Computed values

At the DFT-HSE06 level, BaSr2PbF8 (I4/mmm) shows a theoretical bandgap energy of 6.78 eV.

At the DFT-r2SCAN level, SrEu(OH)$_{2}$I$_{2}$ (#8) shows a volume per atom of 23.6 Å^3/atom.

At the DFT-r2SCAN level, intermetallic Ba$_{2}$Au$_{3}$GaAl$_{4}$ (#115) (remark: metallic, and in good metals electrons carry most of the heat) shows a Pugh's ductility index (B/G) of 2.49, a compressional wave velocity of 3.74 km s⁻¹, a transverse sound velocity of 1.91 km s⁻¹, a Debye sound velocity v$_{D}$ of 2.15 km s⁻¹, a Debye temperature T$_{D}$ of 226 K and a minimum lattice thermal conductivity κ$_{min}$ of 0.53 W/m-K.

At the r2SCAN+rVV10 with HSE06 band edges level, Dy at the Ca position in Ba$_{2}$CaAl$_{2}$P$_{4}$ (barium calcium aluminum phosphide) (#12) (in the growth that favours it most) shows a defect formation energy at the valence band maximum (q = +1) of -0.73 eV and a defect formation energy at the valence band maximum (q = 0) of 0.27 eV.